Simulation summary

[PET-OMAD-S (machine-learned potential)] RhCu2Al (space group P4/mmm): unit-cell volume (Z = 1) = 49.44 Å³
[r2SCAN+rVV10] Rb₂AgRhI₆ (space group #225): unit-cell volume = 1438 Å³, number of atoms in the cell = 40